{"formula": "Fd-3m ZrMo2(110) on Ibam Ba2ZnBi2(011)", "xc": "r2SCAN+rVV10 with HSE06 band edges", "remark": "this method failed a lab check: a barrier's change between two metals on one substrate", "Schottky barrier to the conduction band [eV]": 0.09, "Schottky barrier to the valence band [eV]": -0.06}